{"compound": "LaMn2Al10", "space_group": "Cmcm", "method": "r²SCAN", "magnitude of the Mn quadrupole coupling constant [MHz]": 8.03, "maximum manganese nuclear quadrupole resonance (NQR) frequency [MHz]": 2.16}
{"compound": "BaIr2Ge2", "space_group": "I4/mmm", "method": "r²SCAN", "magnitude of the Ge quadrupole coupling constant [MHz]": 15.8, "maximum germanium nuclear quadrupole resonance (NQR) frequency [MHz]": 2.63}
{"compound": "CsCu2TaS4", "space_group": "Ama2", "method": "r2SCAN+rVV10", "magnitude of the Ta quadrupole coupling constant [MHz]": 815, "maximum tantalum nuclear quadrupole resonance (NQR) frequency [MHz]": 174}
{"compound": "Hf2Ni3PdAl2", "space_group": "P-4m2", "method": "r²SCAN", "magnitude of the Pd quadrupole coupling constant [MHz]": 5.87, "maximum palladium nuclear quadrupole resonance (NQR) frequency [MHz]": 1.76, "Vzz at the Al nucleus [×10²¹ V/m²]": 0.08, "quadrupole asymmetry parameter for aluminum": 0.70, "magnitude of the Al quadrupole coupling constant [MHz]": 0.275, "maximum aluminum nuclear quadrupole resonance (NQR) frequency [MHz]": 0.076}
{"compound": "CaCrO3", "space_group": "Pnma", "method": "r2SCAN+U", "magnitude of the Cr quadrupole coupling constant [MHz]": 23.0, "maximum chromium nuclear quadrupole resonance (NQR) frequency [MHz]": 11.9}
{"compound": "NiV2Se5", "space_group": "Cmcm", "method": "r2SCAN+rVV10", "magnitude of the V quadrupole coupling constant [MHz]": 2.76, "maximum vanadium nuclear quadrupole resonance (NQR) frequency [MHz]": 0.576}
{"compound": "Mg3Co2Ga", "space_group": "Fd-3m", "method": "r²SCAN", "magnitude of the Co quadrupole coupling constant [MHz]": 26.1, "maximum cobalt nuclear quadrupole resonance (NQR) frequency [MHz]": 5.60, "Vzz at the Ga nucleus [×10²¹ V/m²]": -7.68, "quadrupole asymmetry parameter for gallium": 0.00, "magnitude of the Ga quadrupole coupling constant [MHz]": 31.7, "maximum gallium nuclear quadrupole resonance (NQR) frequency [MHz]": 15.9}
{"compound": "Ca2ScPt4Al3", "space_group": "P-4m2", "method": "r²SCAN", "magnitude of the Sc quadrupole coupling constant [MHz]": 12.1, "maximum scandium nuclear quadrupole resonance (NQR) frequency [MHz]": 2.58}
{"compound": "Ni5Zn2AlB2", "space_group": "P4/mbm", "method": "r²SCAN", "magnitude of the Al quadrupole coupling constant [MHz]": 0.257, "maximum aluminum nuclear quadrupole resonance (NQR) frequency [MHz]": 0.077, "Vzz at the B nucleus [×10²¹ V/m²]": -0.64, "quadrupole asymmetry parameter for boron": 0.59, "magnitude of the B quadrupole coupling constant [MHz]": 0.627, "maximum boron nuclear quadrupole resonance (NQR) frequency [MHz]": 0.332}
{"compound": "Ti4ZnGa5", "space_group": "P4/m", "method": "r²SCAN", "magnitude of the Zn quadrupole coupling constant [MHz]": 15.3, "maximum zinc nuclear quadrupole resonance (NQR) frequency [MHz]": 4.60}
{"compound": "BiSc2WO8", "space_group": "Cmmm", "method": "r²SCAN", "magnitude of the Sc quadrupole coupling constant [MHz]": 16.2, "maximum scandium nuclear quadrupole resonance (NQR) frequency [MHz]": 3.42, "Vzz at the W nucleus [×10²¹ V/m²]": 8.59, "quadrupole asymmetry parameter for tungsten": 0.18}
{"compound": "MgAu3Zn3", "space_group": "R-3", "method": "r²SCAN", "magnitude of the Zn quadrupole coupling constant [MHz]": 15.8, "maximum zinc nuclear quadrupole resonance (NQR) frequency [MHz]": 4.63}
{"compound": "LaPtCu", "space_group": "P63/mmc", "method": "r²SCAN", "magnitude of the Cu quadrupole coupling constant [MHz]": 37.3, "maximum copper nuclear quadrupole resonance (NQR) frequency [MHz]": 18.6}
{"compound": "Cs2RbSnSb2", "space_group": "Ibam", "method": "r2SCAN+rVV10", "magnitude of the Rb quadrupole coupling constant [MHz]": 18.6, "maximum rubidium nuclear quadrupole resonance (NQR) frequency [MHz]": 9.42, "Vzz at the Sn nucleus [×10²¹ V/m²]": -0.41, "quadrupole asymmetry parameter for tin": 0.74, "Vzz at the Sb nucleus [×10²¹ V/m²]": -29.5, "quadrupole asymmetry parameter for antimony": 0.59}
{"compound": "NaMg3(HAsO4)2(AsO4)", "space_group": "C2/c", "method": "r²SCAN", "magnitude of the H quadrupole coupling constant [MHz]": 0.086, "maximum hydrogen nuclear quadrupole resonance (NQR) frequency [MHz]": 0.073}
{"compound": "NaLaI4", "space_group": "P2/m", "method": "r2SCAN+rVV10", "magnitude of the La quadrupole coupling constant [MHz]": 34.8, "maximum lanthanum nuclear quadrupole resonance (NQR) frequency [MHz]": 7.34}